{"compound": "LaZrN2", "space_group": "#166", "method": "DFT-r2SCAN", "shear modulus [GPa]": 118, "Young's modulus [GPa]": 292, "Poisson ratio": 0.24, "density [g/cm³]": 7.33, "hydrostatic bulk modulus [GPa]": 188, "universal anisotropy index": 0.09}
{"compound": "Hf2Fe3Si4", "space_group": "Cmce", "method": "DFT-r2SCAN", "shear modulus [GPa]": 95.8, "Young's modulus [GPa]": 244, "Poisson ratio": 0.28, "density [g/cm³]": 8.76, "hydrostatic bulk modulus [GPa]": 180, "universal anisotropy index": 0.43}
{"compound": "SrMgPd", "space_group": "P21/c", "method": "DFT-r2SCAN", "shear modulus [GPa]": 19, "Young's modulus [GPa]": 50}
{"compound": "PbNiF6", "space_group": "#148", "method": "r2SCAN+U", "shear modulus [GPa]": 26.5, "Young's modulus [GPa]": 62.1, "Poisson ratio": 0.17, "density [g/cm³]": 5.87, "hydrostatic bulk modulus [GPa]": 28.1, "universal anisotropy index": 3.1}